DFT results

[BLYP] cubic strontium chloride: cell volume V (Z = 4) = 365.3 Å³, volume per atom = 30.44 Å³
[PET-MAD-S 1.6+D3(BJ) (machine-learned potential)] 1T-hafnium disulfide: cell volume V = 67.04 Å³, number of formula units Z = 1, volume per atom = 22.35 Å³
[r2SCAN meta-GGA] lithium zirconium nitride (space group #164): cell volume V = 50.55 Å³, number of atoms in the cell = 5, volume per atom = 10.11 Å³
[r2SCAN meta-GGA] Cu₄PdSb (space group #216): cell volume V (24 atoms) = 330.9 Å³
[DFT-LDA] Sn3P4 (space group P-43m): cell volume V = 164.0 Å³, number of formula units Z = 1
[PET-OMAD-S+D3(BJ) (machine-learned potential)] 6H-silicon carbide (space group #186): cell volume V (Z = 6) = 122.0 Å³, volume per atom = 10.17 Å³
[OFR2] Ge₂PtS₂Te (space group #156): cell volume V = 116.8 Å³, number of formula units Z = 1
[optPBE-vdW] ILa₂O₄Yb (space group #123): cell volume V = 163.1 Å³, number of formula units Z = 1, volume per atom = 20.38 Å³
[DFT (PBEsol)] CLu₄O₃ (space group #221): cell volume V (Z = 1) = 103.5 Å³
[r2SCAN meta-GGA] BaRhIn6 (space group P4/mmm): cell volume V = 209.3 Å³, number of atoms in the cell = 8, volume per atom = 26.16 Å³
[r2SCAN meta-GGA] AuPN2 (space group I-42d): cell volume V (16 atoms) = 179.2 Å³, volume per atom = 11.20 Å³
[TM] Be₂Pb₂SSe₃ (space group #156): cell volume V = 193.5 Å³, number of formula units Z = 1, volume per atom = 24.19 Å³
[DFT (PBEsol)] CuGeZr (space group #194): cell volume V (6 atoms) = 95.76 Å³
[r²SCAN+rVV10] Pd₄Si₄Zr₃ (space group #71): cell volume V = 352.4 Å³, number of atoms in the cell = 22, volume per atom = 16.02 Å³
[AM05] Ta3Mo3Pt2 (space group R32): cell volume V (hexagonal axes, Z = 3) = 383.6 Å³, volume per atom = 15.98 Å³
[PET-OMat-S (machine-learned potential)] Al₂B₂GaSb₅ (space group #160): cell volume V (hexagonal axes, 30 atoms) = 757.9 Å³
[r²SCAN+rVV10] BaCdSe2 (space group P3m1): cell volume V (Z = 1) = 131.2 Å³
[DFT (PBEsol)] AgInLaSr (space group #216): cell volume V = 465.1 Å³, number of atoms in the cell = 16
[r2SCAN meta-GGA] strontium disilicide (space group #212): cell volume V = 280.2 Å³, number of formula units Z = 4
[r2SCAN meta-GGA] AuLa₂Sn₃ (space group #69): cell volume V (Z = 8) = 1366 Å³, volume per atom = 28.45 Å³
[PET-OMat-S (machine-learned potential)] CuGa₂Mo₂Ni₂Ru (space group #21): cell volume V = 215.7 Å³, number of atoms in the cell = 16, volume per atom = 13.48 Å³
[DFT (PBEsol)] orthorhombic barium disilicide: cell volume V (Z = 8) = 665.7 Å³
[r²SCAN+U] MgMnO₄Sc (space group #157): cell volume V = 474.6 Å³, number of atoms in the cell = 42, volume per atom = 11.30 Å³
[PBEsol+D3(BJ)] N₂SbSe₂ (space group #12): cell volume V = 235.8 Å³, number of formula units Z = 2
[DFT (PBEsol)] HfSiC2 (space group Pmm2): cell volume V = 49.14 Å³, number of atoms in the cell = 4
[r²SCAN+U+rVV10] Cl₆Na₂RbV (space group #146): cell volume V (hexagonal axes) = 781.8 Å³, number of formula units Z = 3
[MACE-MPA-0 (machine-learned potential)] Al₂AuPd (space group #164): cell volume V = 71.02 Å³, number of atoms in the cell = 4
[PET-OMat-S (machine-learned potential)] GeNNb₃ (space group #63): cell volume V (Z = 4) = 296.3 Å³, volume per atom = 14.81 Å³
[rev-vdW-DF2] Sc₂SnTe₄ (space group #119): cell volume V = 431.3 Å³, number of formula units Z = 2
[r2SCAN meta-GGA] lithium peroxide (space group #62): cell volume V = 128.8 Å³, number of formula units Z = 4
[MS-PBEl] LaY₄ (space group #87): cell volume V (10 atoms) = 343.2 Å³
[r2SCAN meta-GGA] Cu₂HgS₃SeSi (space group #8): cell volume V = 319.8 Å³, number of atoms in the cell = 16